Calculated properties

Ti2CN (P-3m1) | PBEsol | unit cell volume (12 atoms) 115.1 Å³
Mn2Ti3O8 (#12) | HSE06 | conventional cell volume 292.2 Å³ | number of atoms in the cell 26